Simulation summary

| Formula | Symmetry | Theory | Superconducting transition temperature from anisotropic Eliashberg theory with the r2SCAN functional [K] |
|---|---|---|---|
| ScTi2N3 | P-3m1 | anisotropic Eliashberg theory in r2SCAN | 5.1 |